First-principles data

When Fe2Ni3Mg6O12 (C2) (start: HSE06) is calculated with spin-polarised G₀W₀@HSE06 (with r2SCAN+U's spin-orbit coupling added), the QP band gap Eg (G0W0/HSE06, with SOC) is 4.20 eV, the energy separation between spin-up and spin-down conduction band minima from one-shot GW on HSE06 with spin-orbit interaction is 1.98 eV and the energy of the lowest unoccupied d state above the CBM (G0W0 on HSE06, with SOC) is 0.00 eV.